Calculated properties

| Compound | Space group | measured | Method | Result |
|---|---|---|---|---|
| RbCoCrF$_6$ | No. 12 | - | r²SCAN+U shifted to the HSE06 gap | long-wavelength refractive index 1.50; high-frequency dielectric constant ε$_∞$ 2.25; RI at 589 nm 1.52; Δn (long-wavelength limit) 0.020; birefringence Δn at 589 nm 0.021; Abbe number V$_d$ 48 |
| BaMnSe2 | P21/c | - | r²SCAN+rVV10 shifted to the HSE06 gap | long-wavelength refractive index 2.25; high-frequency dielectric constant ε$_∞$ 5.07; RI at 589 nm 2.38; Δn (long-wavelength limit) 0.074; birefringence Δn at 589 nm 0.091; Abbe number V$_d$ 12 |
| NaAl$_{11}$O$_{17}$ (sodium β-alumina) | No. 160 | NaAl11O17 (diaoyudaoite, P63/mmc): refractive index 1.688 (single crystal, at 589 nm, in the basal plane) | r²SCAN shifted to the HSE06 gap | long-wavelength refractive index 1.61; high-frequency dielectric constant ε$_∞$ 2.59; RI at 589 nm 1.62; Δn (long-wavelength limit) 0.003; birefringence Δn at 589 nm 0.003; Abbe number V$_d$ 78 |
| NaTlThCl$_6$ | No. 163 | - | r²SCAN+rVV10 shifted to the HSE06 gap | long-wavelength refractive index 1.73; high-frequency dielectric constant ε$_∞$ 2.99; RI at 589 nm 1.76; Δn (long-wavelength limit) 0.009; birefringence Δn at 589 nm 0.008; Abbe number V$_d$ 35 |
| C$_6$H$_{10}$Cl$_2$N$_2$ | No. 2 | - | r²SCAN+rVV10 shifted to the HSE06 gap | long-wavelength refractive index 1.75; high-frequency dielectric constant ε$_∞$ 3.05; RI at 589 nm 1.79; Δn (long-wavelength limit) 0.226; birefringence Δn at 589 nm 0.249; Abbe number V$_d$ 27 |
| NaPuSnBr$_6$ | No. 163 | - | r²SCAN+rVV10 shifted to the HSE06 gap | long-wavelength refractive index 1.94; high-frequency dielectric constant ε$_∞$ 3.76; RI at 589 nm 2.00; Δn (long-wavelength limit) 0.021; birefringence Δn at 589 nm 0.021; Abbe number V$_d$ 21 |
| Ba$_5$Bi$_2$O$_2$ | No. 12 | - | r²SCAN+rVV10 shifted to the HSE06 gap | long-wavelength refractive index 2.91; high-frequency dielectric constant ε$_∞$ 8.47; RI at 589 nm 3.77; Δn (long-wavelength limit) 0.206; birefringence Δn at 589 nm 0.894; direct optical absorption onset E$_{onset}$ at 1 μm⁻¹ 1.51 eV |
| Tl$_2$BiU$_3$O$_{12}$ | No. 166 | - | r²SCAN shifted to the HSE06 gap | long-wavelength refractive index 2.24; high-frequency dielectric constant ε$_∞$ 5.01; RI at 589 nm 3.02; Δn (long-wavelength limit) 0.237; birefringence Δn at 589 nm 1.559; direct optical absorption onset E$_{onset}$ at 1 μm⁻¹ 2.04 eV |
| Cs$_5$GeAs$_3$ | No. 62 | - | r²SCAN+rVV10 shifted to the HSE06 gap | long-wavelength refractive index 2.57; high-frequency dielectric constant ε$_∞$ 6.61; RI at 589 nm 3.22; Δn (long-wavelength limit) 0.490; birefringence Δn at 589 nm 1.225; direct optical absorption onset E$_{onset}$ at 1 μm⁻¹ 1.54 eV |
| C$_6$H$_7$BrN$_2$O$_2$ | No. 43 | - | r²SCAN+rVV10 shifted to the HSE06 gap | long-wavelength refractive index 1.82; high-frequency dielectric constant ε$_∞$ 3.30; RI at 589 nm 1.88; Δn (long-wavelength limit) 0.125; birefringence Δn at 589 nm 0.147; Abbe number V$_d$ 15 |
| Y4Ga2O9 | Pbcn | - | r²SCAN shifted to the HSE06 gap | long-wavelength refractive index 1.93; high-frequency dielectric constant ε$_∞$ 3.73; RI at 589 nm 1.96; Δn (long-wavelength limit) 0.035; birefringence Δn at 589 nm 0.036; Abbe number V$_d$ 45 |
| Rb$_3$HoY$_2$Te$_6$ | No. 12 | - | r²SCAN+rVV10 shifted to the HSE06 gap | long-wavelength refractive index 2.45; high-frequency dielectric constant ε$_∞$ 6.00; RI at 589 nm 2.72; Δn (long-wavelength limit) 0.140; birefringence Δn at 589 nm 0.247; direct optical absorption onset E$_{onset}$ at 1 μm⁻¹ 2.96 eV |